Calculated properties

1. Hf3Rh4Si4 [Immm]: r²SCAN elastic constant (C11) 282 GPa, elastic constant (C12) 153 GPa, elastic constant (C13) 165 GPa, elastic constant (C22) 344 GPa, elastic constant (C23) 117 GPa, elastic constant (C33) 362 GPa
2. BaSiF6 [R-3m]: r²SCAN calculated least direct gap 8.68 eV
3. Fr2AgF6 [I4/mmm]: r²SCAN shifted to the HSE06 gap calculated onset above band gap 0.02 eV, onset of direct absorption at 10 per μm 4.05 eV, direct absorption at 589 nm 1.9 per μm, efficiency of an ideal solar cell 0.5 μm thick by direct absorption 6.9 %
4. CaIrBi2 [P4/nmm]: r²SCAN+rVV10 permittivity at 633 nm (ε1) -3.6, permittivity at 633 nm (ε2) 19
5. GaHTe [Cm]: r²SCAN+rVV10 shifted to the HSE06 gap calculated onset above band gap 0.79 eV, onset of direct absorption at 10 per μm 3.04 eV, direct absorption at 589 nm 0.00 per μm, efficiency of an ideal solar cell 0.5 μm thick by direct absorption 8.0 %
6. Al5Ga2P6As [R3m]: SevenNet-l3i5 (machine-learned potential) shear modulus (Hill average) 39.33 GPa, Young's modulus (Hill average) 101.3 GPa, elastic constant C11 142.7 GPa, elastic constant C12 54.71 GPa, elastic constant C13 42.96 GPa, elastic constant C33 150.2 GPa
7. Au6Sn12Ge [R-3]: r²SCAN field gradient's asymmetry (Ge) 0.00
8. Cu2MgF6 [Pnnm]: r²SCAN and HSE06 strongest infrared line 382 cm-1, strongest infrared line's intensity 345 km/mol, total infrared intensity 2083 km/mol, highest polar longitudinal frequency 629 cm-1
9. Gd2AgHg [Fm-3m]: r²SCAN states at the Fermi level 0.75 per eV per atom
10. low clinoenstatite MgSiO3, conduction electrons: HSE06 with spin–orbit coupling highest power factor over relaxation time (300 K) 2.7 ×10¹⁰ W/(m K² s), highest power factor over relaxation time (600 K) 7.6 ×10¹⁰ W/(m K² s), highest power factor over relaxation time (900 K) 14 ×10¹⁰ W/(m K² s)
11. Ru4Ir3 [P63/m]: r²SCAN mean Bader charge (Ru) 0.16 e, mean Bader charge (Ir) -0.21 e
12. Y3MgIr2 [P4/mmm]: r²SCAN volume 23 Å³ per atom
13. AgCu2GaTe4 [I-42m], (001) in-plane biaxial strain of +2%, no out-of-plane cell relaxation: HSE calculated band gap 0.0 eV
14. Cs4RuO4 [C2/m]: r²SCAN+rVV10 rms displacement at 298 K (O, a) 0.181 Å, rms displacement at 298 K (O, b) 0.121 Å, rms displacement at 298 K (O, c) 0.169 Å
15. Li2PdO2 [Immm], Pd on Li's site: r²SCAN with HSE06 band edges emission width at 300 K (electron capture at charge +1) 0.39 eV
16. LiBeAs [P63mc], neutral beryllium-on-lithium antisite defect, 72-atom host supercell: GGA-PBEsol (remark: doubtful: the moment doesn't fit the electron count, so bands are partly filled on this k-mesh) net spin moment of the cell 0.750 μB, largest spin moment on one atom 0.156 μB
17. CrRuCl6 [R3]: r²SCAN+U+rVV10 formation energy -1.1 eV per atom
18. YCuGa2 [Cmcm]: r²SCAN interband ε2 (3 eV) 11, interband ε2 (5 eV) 8.9
19. Pb4S2SeTe [R-3m]: mTASK calculated widest gap near the Fermi level 1.607 eV, calculated gap between filled and empty levels 1.607 eV
20. TiSe3 [Cmcm]: HSE06+D3(BJ) (remark: doubtful) calculated smallest direct gap 0.640 eV
21. LiMgAlH6 [P321]: r²SCAN energy above hull 0.0 meV/atom, cohesive energy 2.57 eV/atom, density 1.35 g/cm³
22. Sn3Ge3S2Se2Te2 [Pmm2], 1 + 1 superlattice: HSE volume 27 Å³ per atom
23. Cu2SnBr6, sheet: DFT-LDA ionization energy 6.2 eV
24. MgIn2P2 [P63/mmc]: HSE density of states within about 0.4 eV of the Fermi level 0.028 states/eV per atom
25. Fr2RhO3 [Cmcm]: r²SCAN+rVV10 calculated least direct gap 0.65 eV, calculated band gap with spin-orbit coupling 0.60 eV
26. alpha-Bi2Mo3O12: r²SCAN highest phonon frequency 984 cm-1, mean phonon frequency 363 cm-1, Debye temperature of the mean phonon frequency 696 K, widest phonon gap 40 cm-1, zero point energy 67.5 meV/atom, isochoric specific heat at 298 K 0.357 J/(g K)
27. ordered PtSe1.5Te0.5 [P2/m], 2D form, 1 monolayer: r²SCAN calculated smallest direct gap 1.040 eV
28. glassy Hf25Si6.4Al2.4O66.3: r²SCAN+rVV10 (remark: a learned potential made the glass) mean Born charge (Al) 2.98 e, mean Born charge (Hf) 4.80 e, mean Born charge (O) -2.25 e, mean Born charge (Si) 3.54 e
29. Mg2Ag5In [Pbam]: r²SCAN volume 18 Å³ per atom
30. cubic BaFeO3 [Pm-3m], biaxially strained by +2.4% in the (111) plane: HISS lowest optical phonon at the zone centre (negative if imaginary) 87.95 cm⁻¹
31. Ga3BP4 [R3m]: r²SCAN lowest optical phonon at the zone centre (negative if imaginary) 73.58 cm⁻¹, mean lattice thermal conductivity at 300 K 24.33 W/(m K), lattice thermal conductivity across the c axis at 300 K 24.27 W/(m K), lattice thermal conductivity along the c axis at 300 K 24.46 W/(m K), mean lattice thermal conductivity at 300 K with a single isotope of each element 25.41 W/(m K)
32. Ba2Ir2In3Sn [Cm]: r²SCAN electrons per atom (filled shells, Ba 5p) 5.9, band centre from the Fermi level (filled shells, Ba 5p) -13.70 eV, electrons per atom (filled shells, Ir 5d) 8.3, band centre from the Fermi level (filled shells, Ir 5d) -2.16 eV, electrons per atom (filled shells, In 5s) 1.3, band centre from the Fermi level (filled shells, In 5s) -5.59 eV